First-principles data

r2SCAN+rVV10 run on NaAg4Br6 (Amm2) finished: energy above the convex hull = 20 meV atom⁻¹, cohesive energy of the solid = 2.71 eV per atom, electronic DOS g(EF) = 0.43 per eV per atom, unenhanced Sommerfeld coefficient γ = 11.1 mJ/(mol K²), theoretical density = 5.64 g cm⁻³
r2SCAN meta-GGA run on ZrTi2Mn (P4/mmm) finished: energy above the convex hull = 60 meV atom⁻¹, cohesive energy of the solid = 4.58 eV per atom, electronic DOS g(EF) = 1.05 per eV per atom, unenhanced Sommerfeld coefficient γ = 9.88 mJ/(mol K²), theoretical density = 6.04 g cm⁻³
r2SCAN+rVV10 run on glassy Sn0.42Ga0.29In0.15Zn0.14Ox (remark: a learned potential made the glass) finished: vibrational entropy at 300 K = 2.42 k_B per atom, phonon zero-point energy = 67.3 meV atom⁻¹
r2SCAN+rVV10 run on Cs4AuBr7 (C2/m) finished: energy above the convex hull = 83 meV atom⁻¹, cohesive energy of the solid = 2.83 eV per atom, electronic DOS g(EF) = 0.08 per eV per atom, unenhanced Sommerfeld coefficient γ = 2.3 mJ/(mol K²), theoretical density = 4.25 g cm⁻³, ΔEf with SOC = -1.387 eV per atom